Calculated properties

r2SCAN predicts that Np<sub>2</sub>MnIr<sub>3</sub> (R-3m) has a volume of the conventional unit cell (hexagonal axes) of 323.5 Å³ and a number of atoms in the cell of 18.

r2SCAN gives CAS2 (CaAl<sub>2</sub>Si<sub>2</sub>O<sub>8</sub>) (P-3c1) a volume of the conventional unit cell of 333.1 Å³ and a number of atoms in the cell of 26.

LDA gives PbSnSeTe (P3m1) a volume of the conventional unit cell (8 atoms) of 273.8 Å³.

r2SCAN gives Ti<sub>3</sub>Rh<sub>6</sub>MnFe<sub>2</sub> (C2/m) (remark: not the ground state; doubtful) a volume of the conventional unit cell of 336.9 Å³ and a number of formula units Z of 2.

PBEsol predicts that HgAl<sub>2</sub>Se<sub>4</sub> (C2) has a volume of the conventional unit cell (Z = 2) of 354.9 Å³.

BEEF-vdW predicts that α-manganese sulfate has a volume of the conventional unit cell of 305.5 Å³, a number of atoms in the cell of 24 and a volume per atom of 12.73 Å³.

HSE06 gives Y3LuW4N12 (C2) a volume of the conventional unit cell (Z = 2) of 604.4 Å³.

PBEsol predicts that Cu<sub>2</sub>VN<sub>2</sub>Br (P-6m2) (remark: doubtful) has a volume of the conventional unit cell (6 atoms) of 71.63 Å³.